Calculated properties

an independent-particle absorption spectrum (r2SCAN, shifted to HSE06's gap) gives RbPd2Se3 (R-3m) a photon energy at α = 1 × 10⁴ cm⁻¹ of 1.28 eV, an ε_∞ (IPA) of 10.47, a spread of the absorption onset energy E_onset between polarisations of 0.02 eV and a computed optical absorption edge minus bandgap of 0.04 eV.
DFT (PBE) predicts that lithium manganese borate (LiMnBO3) (P-6) has a formation energy per atom of -2.0 eV/atom.